DFT results

Crystal & Space group & System & Theory & Remark & Result \\
\hline
Cr$_{2}$Mo & Fd$\bar{3}$m, cubic & - & DFT-r2SCAN & - & mean Bader charge on molybdenum atoms 0.11 e; mean Bader charge on chromium atoms -0.06 e \\
Y$_{4}$As$_{2}$TeSe & P2/m, monoclinic & - & r²SCAN+rVV10 & - & elastic stiffness C11 144 GPa; elastic stiffness C12 39.2 GPa; elastic stiffness C13 54.6 GPa; elastic stiffness C22 144 GPa; elastic stiffness C23 54.3 GPa; elastic stiffness C33 121 GPa \\
WRb$_{2}$F$_{7}$ & C2/c, monoclinic & - & r²SCAN+U & - & magnetic polarization J 0.069 T \\
NiCoMg & Imma, orthorhombic & - & DFT-r2SCAN & - & imaginary part of the interband dielectric function at 0.5 eV 63; imaginary part of the interband dielectric function at 0.75 eV 54; imaginary part of the interband dielectric function at 1 eV 37; imaginary part of the interband dielectric function at 1.25 eV 30; imaginary part of the interband dielectric function at 1.5 eV 26; imaginary part of the interband dielectric function at 2 eV 18 \\
Ru$_{2}$TiMg & P4/mmm, tetragonal & - & DFT-PBEsol & - & lowest Γ-point phonon frequency excluding acoustic modes (imaginary reported as negative) 140.0 cm-1; phonon-limited basal-plane resistivity at 300 K 14.63 μΩ cm; ρ$_{c}$ (phonon-limited, 300 K) 18.85 μΩ cm; total EPC strength λ 0.518; mean free path l$_{e}$ of conduction electrons at 300 K 5.322 nm \\
C$_{40}$H$_{24}$CuN$_{6}$O$_{6}$ & P$\bar{1}$, triclinic & - & DFT-HSE06 & - & magnitude of the largest Cu magnetic moment within atomic spheres 0.71 μB \\
CdZn$_{2}$MgS$_{3}$Se & Cm, monoclinic & - & DFT-HSE06 & doubtful: it includes the strain energy of another functional's geometry & formation energy referenced to the Cm phases of MgCd$_{3}$S$_{3}$Se and MgZn$_{3}$S$_{3}$Se 11.85 meV per atom \\
Cr$_{2}$P$_{4}$O$_{13}$ & P2$_{1}$/c, monoclinic & T = 300 K & r²SCAN+U & - & phonon frequency below which 50% of the heat is carried 64 cm-1; phonon frequency below which 90% of the heat is carried 239 cm-1 \\
CdAg$_{2}$GeTe$_{4}$ & I$\bar{4}$, tetragonal & temperature: 300, bands: hse06, carriers: electrons, doping: 19 & AMSET without the carriers' screening of phonons (r²SCAN's bands fitted to HSE06's, with spin-orbit coupling) & - & electron mobility at 300 K (AMSET) 1315 cm²/Vs; AMSET electron mobility along the second-best axis at 300 K 1227 cm²/Vs; relative contribution of polar optical phonons to electron scattering in the pure crystal at 300 K 92 %; electron POP scattering rate at 300 K (undoped crystal) 10.0 per ps; AMSET carrier mobility at an n-type doping level of 10¹⁹ cm⁻³ and T = 300 K 350 cm²/Vs; electrical conductivity σ calculated with AMSET for 10¹⁹ cm⁻³ electron doping at 300 K 561 S/cm \\
Mo$_{2}$V$_{2}$Nb & R$\bar{3}$m, rhombohedral & - & DFT-r2SCAN & - & unscreened Drude ħω_p 5.28 eV; unscreened plasma energy (minimum over polarisation directions) 5.22 eV; first (lowest) plasmon energy 11.08 eV; −ε$_{1}$/ε$_{2}$ at 633 nm 0.11; fraction of incident sunlight absorbed by an opaque specimen 33 %; daylight transmittance of a 10 nm film 15 % \\
GeSb$_{4}$Te$_{4}$ & P$\bar{3}$m1, trigonal & - & r²SCAN+D4 & - & formation energy -0.07 eV per atom \\
Zn$_{3}$Ca$_{2}$SrBa$_{6}$ & Cmm2, orthorhombic & - & DFT-r2SCAN & - & volume per atom 44.3 Å^3/atom \\
Mg$_{2}$SrSi$_{2}$ & I4/mmm, tetragonal & - & DFT-r2SCAN & - & imaginary part of the interband dielectric function at 0.5 eV 5.6; imaginary part of the interband dielectric function at 0.75 eV 5.0; imaginary part of the interband dielectric function at 1 eV 5.9; imaginary part of the interband dielectric function at 1.25 eV 6.5; imaginary part of the interband dielectric function at 1.5 eV 13; imaginary part of the interband dielectric function at 2 eV 17 \\
Pr$_{3}$Ge$_{2}$Si$_{2}$ & Immm, orthorhombic & - & DFT-r2SCAN & - & compression modulus 81 GPa \\
Ga2Te2S & Cc & - & r²SCAN+rVV10 & - & volume per atom 28.5 Å^3/atom \\
ThOS & P4/nmm, tetragonal & - & BEEF-vdW & - & formation energy -3.08 eV per atom \\
La$_{21}$V$_{8}$C$_{12}$Bi$_{7}$ & Fm$\bar{3}$m, cubic & - & DFT-r2SCAN & - & volume per atom 24.7 Å^3/atom \\
LaYAgAl & P4mm & - & SevenNet-0 (machine-learned potential) & - & formation energy -0.36 eV per atom \\
Rh$_{3}$Cr & Pm$\bar{3}$m, cubic & substitutional Pt on the Rh site, doped with 8.33% platinum & DFT-r2SCAN & - & cell length a 3.794 Å; average of the 12 shortest interatomic distances from the doping site 2.697 Å; change in average atomic volume 0.567 % \\
Mo$_{3}$Ta$_{4}$ & I4/mmm, tetragonal & - & DFT-r2SCAN & - & density 14.3 g/cm^3 \\
MoSrF$_{6}$ & P$\bar{1}$, triclinic & - & r²SCAN+U & - & average on-site force constant of Sr 66 N/m; average on-site force constant of Mo 601 N/m; average on-site force constant of F 132 N/m \\
CdSe & P6$_{3}$mc, hexagonal & Cd monovacancy, 2b site (1/3, 2/3, 0.25), under the growth conditions most favorable for the defect & r²SCAN+rVV10 with HSE06 band edges & further charges may be stable & defect formation energy ΔH$_{D}$,q (q = -2, E$_{F}$ = E$_{V}$) 3.45 eV \\
NiAgTe$_{2}$ & R$\bar{3}$m, rhombohedral & - & DFT-r2SCAN & - & hyperbolic window width 0.00 eV; mean imaginary dielectric constant ε₂ due to interband transitions at wavelengths of 800 to 2500 nm 34 \\
C8HCsN4O2 & P-1 & - & r²SCAN+rVV10 shifted to the HSE06 gap & - & long-wavelength refractive index 1.90; high-frequency relative permittivity 3.61; refractive index at 589 nm 2.15; static electronic birefringence 0.697; birefringence at 589 nm 1.194; direct absorption onset at α = 1 μm⁻¹ 2.46 eV \\
PbCuGd & P6$_{3}$mc, hexagonal & - & DFT-r2SCAN & - & density of states at the Fermi level with spin-orbit coupling 0.10 per eV per atom \\
Li2RaGeSe4 & I-42m & -2.4% uniaxial strain along [100] & DFT-PBEsol & - & volume per atom 25.8 Å^3/atom \\
CdYCsTe$_{3}$ & Cmcm, orthorhombic & T = 300 K & r²SCAN+rVV10 & - & cubic anharmonic force as a percentage of the harmonic force at classical thermal displacements 22; percentage share of four-phonon interactions in the scattering of heat-conducting phonons 13; tunnelling contribution as a percentage of thermal conductivity 7 \\
Co$_{2}$TaY & P4/mmm, tetragonal & - & DFT-r2SCAN & - & minimum Ta–Co interatomic distance 2.62 Å; minimum Y–Co interatomic distance 2.98 Å \\
LuHfTaO6 & P21/c & - & DFT-HSE06 & - & high-frequency relative permittivity 4.07; minimum optical phonon frequency at q = 0 53 cm-1; top of the phonon spectrum at Γ with the LO–TO correction applied 841 cm-1 \\
ZnGaInO$_{4}$ & P2/m, monoclinic & substitutional Sn on the Ga site paired with a Zn monovacancy, compositionally ordered alloy & DFT-HSE06 & the host may rearrange around Sn_Ga–v_Zn(+2); a lower state of Sn_Ga–v_Zn(+2) may be missing; shallow levels aren't counted & most positive stable net charge 2 e \\
(NH$_{4}$)$_{2}$Ni(H$_{2}$P$_{2}$O$_{7}$)$_{2}$·2H$_{2}$O & P$\bar{1}$, triclinic & - & r²SCAN+U+rVV10 & - & magnitude of the Ni quadrupole coupling constant 11.2 MHz; position of the highest-frequency peak in the nickel NQR spectrum 6.28 MHz \\
Mn$_{3}$STe$_{2}$ & P3m1, trigonal & - & PBEsol+DMFT & - & largest paramagnetic-state d-shell local moment at long times 4.431 μB; largest instantaneous d-shell magnetic moment 4.479 μB \\